Calculations on hexagonal Ca₂BaF₆ (#193) with DFT (r2SCAN) yield a magnetic moment of 0.00 μB per formula unit.
With DFT (LDA), we obtain for tetragonal Al₃NiCoTi (#139) a magnetic moment of 0.00 μB/formula unit.
Calculations on monoclinic Ga₃Co₄Y₅ (#6) with DFT (r2SCAN) yield a magnetic moment of 0.10 μB/formula unit.
With DFT (r2SCAN), we obtain for hexagonal Mo₅Ge₃ (#193) a net magnetic moment of 0.76 μB per formula unit.
With r2SCAN+U, we obtain for orthorhombic GaFeF₅ (#71) a net moment of 0.00 μB/formula unit.
With DFT (r2SCAN), we obtain for tetragonal Mo₃Ta₅ (#123) a magnetic moment of 0.00 μB per formula unit.
Calculations on tetragonal NiIrSr₂O₆ (#87) with hybrid DFT (HSE06) (remark: other calculations of this phase find no net moment) yield a magnetic moment per formula unit of 5.0 μB.
With r2SCAN+rVV10, we obtain for triclinic Mg₂TlSbO₆ (#2) a magnetic moment of 0.00 μB per formula unit.
Calculations on orthorhombic Pt₃RhW₂ (#25) with DFT (r2SCAN) yield a magnetic moment of 0.00 μB/formula unit.
Calculations on hexagonal Ac₂AsP (#194) with r2SCAN+rVV10 yield a net magnetic moment of 0.00 μB per formula unit.
Calculations on monoclinic thulium disulfide (#14) with DFT (r2SCAN) (remark: 4f moments left out) yield a net moment per formula unit of 0.00 μB.
With r2SCAN+rVV10, we obtain for triclinic V₃Ca₃Sr₂O₁₃ (#2) a magnetic moment of 0.00 μB per formula unit.
Calculations on monoclinic ZrSeS (#11) with r2SCAN+rVV10 yield a total magnetic moment of 0.00 μB/formula unit.
With DFT (r2SCAN), we obtain for CoFeN (P4mm) (remark: the magnetic order is undecided) a net moment of 0.00 μB/formula unit.
With rev-vdW-DF2, we obtain for rhombohedral Cr₃TiTe₈ (#166) a total spin moment per formula unit of 7.11 μB.
Calculations on orthorhombic Pt₃MnO₆ (#65) with DFT (PBEsol) (remark: not the ground state) yield a net magnetic moment of 4.84 μB/formula unit.
With DFT (r2SCAN), we obtain for Mo2Fe3Si (P63/mmc) a magnetic moment of 7.4 μB/formula unit.
With hybrid DFT (HSE06), we obtain for tetragonal InZn₂AgS₄ (#121) a magnetic moment of 0.00 μB per formula unit.
Calculations on tetragonal CrHf₅Sb₂ (#140) with DFT (r2SCAN) yield a total magnetic moment of 0.00 μB per formula unit.
With DFT (r2SCAN), we obtain for orthorhombic Ga₆RhRu₅ (#71) a net magnetisation of 0.47 μB per formula unit.
With DFT (r2SCAN), we obtain for tetragonal AgCsI₂ (#140) a magnetic moment of 0.00 μB per formula unit.
Calculations on half-Heusler PtMnSb with DFT (PBE) yield a magnetic moment of 4.08 μB per formula unit.
Calculations on triclinic MgMn₅TiP₆O₂₄ (#1) with r2SCAN+U yield a total spin moment of 5.00 μB per formula unit.
Calculations on hexagonal PdRh₁₅Mo₂ (#187) with DFT (r2SCAN) yield a total spin moment of 0.00 μB/formula unit.